Simulation summary

crystal  symmetry  method  m*h,cond (HSE06 bands) [m0]
monoclinic Cs3TmS3  No. 12  a thermal average over PBEsol's bands (fitted to HSE06's)  4.567